DFT results

At the r2SCAN level, hexagonal Ti2PdCuGa2 (space group P-6m2) shows a number of electrons in occupied 3d states per Ti atom of 2.8, a Ti 3d-band center vs. EF (occupied states) of -1.80 eV, a number of electrons in occupied 4d states per Pd atom of 9.2, a Pd 4d-band center vs. EF (occupied states) of -3.99 eV, a number of electrons in occupied 3d states per Cu atom of 9.7 and a Cu 3d-band center vs. EF (occupied states) of -3.54 eV.

At the r2SCAN+rVV10 level, Ce15B8N25 (space group R-3c) shows an E_f of -1.66 eV/atom.

At the r2SCAN level, orthorhombic AuAl (space group Pnma) shows a mean vibrational wavenumber of the Au sublattice of 82 1/cm and a mean vibrational wavenumber of the Al sublattice of 245 1/cm.

According to r2SCAN, the interface between Hf3Si2 and InP(001) has an interfacial energy per unit area (γ_int) of 0.10 J m-2.

At the r2SCAN+U level, trigonal CsFe(SO4)2 (space group P-3m1) shows a mass density of 3.22 g/cm³.

According to PBEsol, tetragonal ordered KLiSe0.5Te0.5 (space group P4mm) (+2.4% strain applied along the [110] axis) has a lowest optical-branch frequency at the BZ center (negative for an imaginary mode) of 78.64 1/cm, an average high-frequency dielectric constant of 4.379 and an orientationally averaged refractive index in the long-wavelength limit of 2.093.

At the r2SCAN level, monoclinic Mg4Rh2In3 (space group C2/m) shows a free-carrier plasma energy without interband screening of 4.86 eV, a smallest principal Drude plasma energy ħω_p of 4.10 eV, a lowest plasmon frequency of 12.87 eV, a plasmonic figure of merit −ε′/ε″ at 633 nm of 0.26, a solar absorptance at zero transmittance of 39 % and a visible light transmission (VLT) through a 10 nm film of 32 %.

According to r2SCAN, from the optical spectrum, Ta2AlC MAX phase (space group P63/mmc) has a plasma frequency of the Drude term of 5.00 eV.

According to r2SCAN, tetragonal TaAuZn2 (space group P4/mmm) has an E_f of -0.12 eV/atom.

At the r2SCAN level, orthorhombic Pd3GaAs (space group Pmc21) shows a mean atoms-in-molecules (AIM) charge on Pd of -0.26 e, a mean atoms-in-molecules (AIM) charge on Ga of 0.64 e and a mean atoms-in-molecules (AIM) charge on As of 0.15 e.

According to r2SCAN, monoclinic Li2USe3 (space group C2/m) has a N(EF) of 0.17 per eV per atom.

According to r2SCAN, tetragonal YPd5Ag2 (space group I4/mmm) has an yttrium electric field gradient (Vzz) of 0.44 ×10²¹ V/m², an EFG asymmetry (Y) of 0.00, a silver electric field gradient (Vzz) of -1.56 ×10²¹ V/m² and an EFG asymmetry (Ag) of 0.00.